NbMnNiPt (Pmmm, No. 47) | DFT (r2SCAN) | Nb-site Vzz -1.39 ×10²¹ V/m² | Nb quadrupolar coupling constant CQ (absolute value) 10.8 MHz | highest zero-field quadrupole resonance frequency of the Nb nuclei 1.72 MHz | Mn-site Vzz -1.54 ×10²¹ V/m²
MgGe2Se3 (Immm, No. 71) | DFT (r2SCAN) | Mg-site Vzz 0.37 ×10²¹ V/m² | EFG asymmetry (Mg) 0.23 | Mg quadrupolar coupling constant CQ (absolute value) 1.76 MHz | highest zero-field quadrupole resonance frequency of the Mg nuclei 0.522 MHz | Ge-site Vzz -2.57 ×10²¹ V/m² | EFG asymmetry (Ge) 0.15
Nb2C (Pnnm) | DFT (r2SCAN) | Nb-site Vzz -7.94 ×10²¹ V/m² | EFG asymmetry (Nb) 0.69 | Nb quadrupolar coupling constant CQ (absolute value) 61.4 MHz | highest zero-field quadrupole resonance frequency of the Nb nuclei 9.83 MHz | C-site Vzz -0.69 ×10²¹ V/m² | EFG asymmetry (C) 0.55
Ta2BSb (P6_3/mmc, No. 194) | DFT (r2SCAN) | Ta-site Vzz 2.32 ×10²¹ V/m² | EFG asymmetry (Ta) 0.00 | Ta quadrupolar coupling constant CQ (absolute value) 178 MHz | highest zero-field quadrupole resonance frequency of the Ta nuclei 38.1 MHz | B-site Vzz 0.03 ×10²¹ V/m² | Sb-site Vzz -10.9 ×10²¹ V/m²
InGeTaO6 (P-31c) | DFT (r2SCAN) | O-site Vzz 6.63 ×10²¹ V/m² | EFG asymmetry (O) 0.88 | O quadrupolar coupling constant CQ (absolute value) 4.10 MHz | highest zero-field quadrupole resonance frequency of the O nuclei 1.11 MHz
Ca3Au2Pb3 (P-62m) | DFT (r2SCAN) | Ca-site Vzz 1.38 ×10²¹ V/m² | EFG asymmetry (Ca) 0.21 | Ca quadrupolar coupling constant CQ (absolute value) 1.36 MHz | highest zero-field quadrupole resonance frequency of the Ca nuclei 0.290 MHz | Pb-site Vzz -25.8 ×10²¹ V/m²
V6CrPt (Amm2, No. 38) | DFT (r2SCAN) | Cr-site Vzz -1.13 ×10²¹ V/m² | Cr quadrupolar coupling constant CQ (absolute value) 4.11 MHz | highest zero-field quadrupole resonance frequency of the Cr nuclei 2.05 MHz
Ag2CoI4 (I-42m) | r2SCAN+U+rVV10 | I-site Vzz -20.4 ×10²¹ V/m² | EFG asymmetry (I) 0.72 | I quadrupolar coupling constant CQ (absolute value) 340 MHz | highest zero-field quadrupole resonance frequency of the I nuclei 94.2 MHz
SrAu2Se2 (I4_1/amd, No. 141) | r2SCAN+rVV10 | Sr-site Vzz 2.38 ×10²¹ V/m² | EFG asymmetry (Sr) 0.00 | Sr quadrupolar coupling constant CQ (absolute value) 17.6 MHz | highest zero-field quadrupole resonance frequency of the Sr nuclei 2.93 MHz | Se-site Vzz -19.8 ×10²¹ V/m² | EFG asymmetry (Se) 0.29
Sc2Fe3Co (P6_3/mmc, No. 194) | DFT (r2SCAN) | Sc-site Vzz -0.74 ×10²¹ V/m² | EFG asymmetry (Sc) 0.00 | Sc quadrupolar coupling constant CQ (absolute value) 3.94 MHz | highest zero-field quadrupole resonance frequency of the Sc nuclei 0.843 MHz | Fe-site Vzz -6.09 ×10²¹ V/m² | EFG asymmetry (Fe) 0.06
Li2Ba2US5 (C2/m, No. 12) | DFT (r2SCAN) | Li-site Vzz 0.098 ×10²¹ V/m² | EFG asymmetry (Li) 0.73 | Li quadrupolar coupling constant CQ (absolute value) 0.095 MHz | highest zero-field quadrupole resonance frequency of the Li nuclei 0.052 MHz | Ba-site Vzz 7.28 ×10²¹ V/m² | EFG asymmetry (Ba) 0.55
CuAl2-type diiron boride | DFT (r2SCAN) | Fe-site Vzz 2.59 ×10²¹ V/m² | EFG asymmetry (Fe) 0.07 | B-site Vzz 0.92 ×10²¹ V/m² | EFG asymmetry (B) 0.00 | B quadrupolar coupling constant CQ (absolute value) 0.903 MHz | highest zero-field quadrupole resonance frequency of the B nuclei 0.451 MHz
Ti4AsTe5 (C2/m, No. 12) | DFT (r2SCAN) | As-site Vzz -3.13 ×10²¹ V/m² | EFG asymmetry (As) 0.37 | As quadrupolar coupling constant CQ (absolute value) 23.5 MHz | highest zero-field quadrupole resonance frequency of the As nuclei 12.0 MHz
Ti2NbPd (P4/mmm, No. 123) | DFT (r2SCAN) | Ti-site Vzz 1.50 ×10²¹ V/m² | EFG asymmetry (Ti) 0.00 | Ti quadrupolar coupling constant CQ (absolute value) 8.97 MHz | highest zero-field quadrupole resonance frequency of the Ti nuclei 1.92 MHz | Nb-site Vzz 8.43 ×10²¹ V/m² | EFG asymmetry (Nb) 0.00
Ni2PdTiO6 (R3, No. 146) | r2SCAN+U | Ti-site Vzz 1.02 ×10²¹ V/m² | EFG asymmetry (Ti) 0.00 | Ti quadrupolar coupling constant CQ (absolute value) 6.06 MHz | highest zero-field quadrupole resonance frequency of the Ti nuclei 1.30 MHz
CrSnO2 (R-3m) | r2SCAN+U | Cr-site Vzz 2.12 ×10²¹ V/m² | EFG asymmetry (Cr) 0.00 | Cr quadrupolar coupling constant CQ (absolute value) 7.71 MHz | highest zero-field quadrupole resonance frequency of the Cr nuclei 3.85 MHz | Sn-site Vzz 18.4 ×10²¹ V/m² | EFG asymmetry (Sn) 0.00